Calculated properties

We ran r²SCAN on BaZn4Ge3 [No. 123] and found that its distance to the convex hull is 33 meV/atom, its cohesive energy per atom is 2.71 eV/atom, its DOS at the Fermi level is 0.22 per eV per atom, its bare Sommerfeld coefficient is 4.08 mJ/(mol K²) and its mass density is 6.39 g/cm³.
When Sc2ZrGaO [No. 123] is calculated with r²SCAN, the distance to the convex hull is 106 meV/atom, the cohesive energy per atom is 5.40 eV/atom, the DOS at the Fermi level is 0.67 per eV per atom, the bare Sommerfeld coefficient is 7.90 mJ/(mol K²) and the mass density is 5.34 g/cm³.
We ran r²SCAN on SrRh [No. 63] and found that its distance to the convex hull is 3 meV/atom, its cohesive energy per atom is 3.86 eV/atom, its DOS at the Fermi level is 0.57 per eV per atom, its bare Sommerfeld coefficient is 2.70 mJ/(mol K²) and its mass density is 5.73 g/cm³.
When Sr5Ga5Si [P-6m2] is calculated with r²SCAN, the distance to the convex hull is 76 meV/atom, the cohesive energy per atom is 3.00 eV/atom, the DOS at the Fermi level is 0.34 per eV per atom, the bare Sommerfeld coefficient is 8.9 mJ/(mol K²) and the mass density is 4.63 g/cm³.
We ran r²SCAN on Ca2TaIr4Ge3 [No. 115] and found that its distance to the convex hull is 41 meV/atom, its cohesive energy per atom is 5.93 eV/atom, its DOS at the Fermi level is 0.58 per eV per atom, its bare Sommerfeld coefficient is 13.7 mJ/(mol K²), its mass density is 11.27 g/cm³ and its formation energy E_f calculated with spin–orbit coupling (SOC) is -0.692 eV/atom.
When Sc12C5O [No. 12] is calculated with r²SCAN, the distance to the convex hull is 14 meV/atom, the cohesive energy per atom is 5.81 eV/atom, the DOS at the Fermi level is 0.46 per eV per atom, the bare Sommerfeld coefficient is 19.4 mJ/(mol K²) and the mass density is 3.27 g/cm³.
When MoCrP [No. 189] is calculated with r²SCAN, the distance to the convex hull is 85 meV/atom, the cohesive energy per atom is 4.56 eV/atom, the DOS at the Fermi level is 0.66 per eV per atom, the bare Sommerfeld coefficient is 4.68 mJ/(mol K²) and the mass density is 7.63 g/cm³.
We ran r²SCAN on LaAu2Al2 [No. 139] and found that its distance to the convex hull is 0.0 meV/atom, its cohesive energy per atom is 4.42 eV/atom, its DOS at the Fermi level is 0.46 per eV per atom, its bare Sommerfeld coefficient is 5.45 mJ/(mol K²), its mass density is 9.27 g/cm³ and its formation energy E_f calculated with spin–orbit coupling (SOC) is -0.866 eV/atom.